Calculated properties

Formula	Symmetry	Case	Theory	Result
O6 Rb1 Te2	Fd-3m	-	r²SCAN	DOS at the Fermi level (SOC included) 0.04 per eV per atom
LaRhIn5	P4/mmm	-	r²SCAN	G 41.3 GPa; E-modulus 104 GPa; Poisson's ratio 0.26; crystallographic density D_x 8.01 g/cm^3; modulus of hydrostatic compression 72.8 GPa; elastic anisotropy (universal index) 0.04
Ba2 Ca1 O3 S3 Zn3	R3	-4.5% biaxial strain in the (0001) plane	MS1	volume 19 Å³ per atom
barium aluminosilicate (BaAl2Si2O8)	P-3	-	r2SCAN+rVV10	bulk modulus K 93 GPa
Ba2 Ga5 Sn3	C2/c	-	r²SCAN	computed E_gap 0.0 eV
Mn1 O6 Ti2	Cmmm	-	r²SCAN	formation energy from the elements -2.9 eV atom⁻¹
Ca2 Ge1 Nb2 Sn1	Cmcm	-	LDA	computed E_gap 0.0 eV
Ag5 F6	C2/m	-	r²SCAN	width of the hyperbolic frequency range 1.26 eV; mean imaginary part of the interband dielectric function from 800 to 2500 nm 1.9
Na3EuBi2S6	C2/m	-	r²SCAN	VRH Poisson's ratio 0.277; longitudinal acoustic velocity (polycrystalline average) 3.928 km s⁻¹; transverse acoustic velocity v_T in polycrystalline form 2.183 km s⁻¹; Debye temperature (elastic) 251.3 K
F9 K5 O4 U2	C2/c	-	r2SCAN + SOC	valence-band spin-splitting energy 0.00 meV; spin-splitting coefficient α_VB 0.00 eV Å; spin-splitting energy ΔE (CB) 0.00 meV; spin-splitting coefficient α_CB 0.00 eV Å
Co1 Sc4	I4/m	-	r²SCAN	nearest-neighbour Sc–Co distance 2.72 angstrom
Ag1 La1 O4 Ti1	P4/nmm	-	r²SCAN	high-frequency dielectric constant ε_∞ 5.27; ε_ion 25.8; refractive index (RI) 2.30; optical birefringence 0.033; R (below E_g) 0.155; electronic polarizability 13.1 Å³ per formula unit
Ba2 Mo1 O5	Pna21	-	r²SCAN	refractive index for polarisation parallel to the a-axis 2.029; refractive index for light polarized along the b axis 2.078; refractive index for light polarized along the c axis 2.103
B1 N1 Ni1 Y1	P4/nmm	-	r²SCAN	mean Bader charge on yttrium atoms 1.92 e; mean Bader charge on nickel atoms -0.21 e; mean Bader charge on boron atoms 0.43 e; mean Bader charge on nitrogen atoms -2.14 e
Au3 Na1 Se4 Zr1	P-43m	-	WC	computed E_gap 0.0 eV
C9H24Al2N2	P2/c	-	r2SCAN+rVV10	mean Bader charge on nitrogen atoms -1.23 e; mean Bader charge on hydrogen atoms 0.01 e; mean Bader charge on aluminum atoms 2.38 e; mean Bader charge on carbon atoms -0.28 e